AgBSe2 (I-42d), Ag and B on each other's sites, charge: 0
functional: r2SCAN meta-GGA
remark: ends as another defect, in which an exchanged atom lies far from the site that it was given
energy to exchange two nearby atoms: 2.56 eV

Rb3PaGe2O8 (P-3m1)
functional: r2SCAN meta-GGA
hole mass (in the ab plane): 6.2 m_e
hole mass (along c): 5.5 m_e

Zr3Sc3Ru2Pd4 (No. 139)
functional: DFT (PBEsol)
density: 8.294 g/cm³
mean distance to the nearest neighbour: 2.805 Å
lattice constant a: 4.562 Å
lattice constant c: 19.94 Å
mean distance from the Pd site to its 8 nearest neighbours: 2.846 Å

LaScO3 (No. 167), holes
functional: HSE06 + spin-orbit coupling
Seebeck coefficient at 900 K (doping 1e+18 per cm³): 812 μV/K
Seebeck coefficient at 900 K (doping 1e+19 per cm³): 614 μV/K
Seebeck coefficient at 900 K (doping 1e+20 per cm³): 421 μV/K
Seebeck coefficient at 900 K (doping 1e+21 per cm³): 254 μV/K

Ba3MgIr2O9 (No. 164), at 600 K
functional: r2SCAN meta-GGA
median free path (heat carriers): 22 nm
median speed (heat carriers): 2.9 km/s
median lifetime (heat carriers): 6.6 ps

Fe2NiZnC (No. 123)
functional: PBEsol+DMFT
largest lasting moment of a d shell in the paramagnet: 1.250 μB
largest instantaneous moment of a d shell: 2.046 μB
mass enhancement of the quasiparticles: 2.964

BaAuInGa2 (No. 44)
functional: r2SCAN meta-GGA
bulk modulus: 59 GPa

BaPdAuGa2 (P4/nmm)
functional: r2SCAN meta-GGA
colour CIELAB (L*): 86
colour CIELAB (a*): -2
colour CIELAB (b*): 7
colour CIELAB (C*): 7

CaRhPtSi2 (No. 119)
functional: r2SCAN meta-GGA
permittivity at 633 nm (ε1): -5.7
permittivity at 633 nm (ε2): 15

Sr3NiGa3 (No. 12)
functional: r2SCAN meta-GGA
elastic constant (C46): 5.8 GPa

Bi2NiAlO6 (No. 146)
functional: r2SCAN meta-GGA
Neel temperature: 60 K
mean field temperature: 78 K
Curie Weiss temperature: -82 K

amorphous GeAsTeS (atomic ratio Ge:As:Te:S = 11:30:43:16)
functional: r2SCAN with HSE06's shift
remark: a learned potential made the glass
refractive index at 1550 nm: 3.648